Crystal & Space group & Functional & Mean distance between the Ti site and its first-shell neighbors [Å] \\
\hline
Ti3Ni2Si3Ge & Cm & r2SCAN & 2.790 \\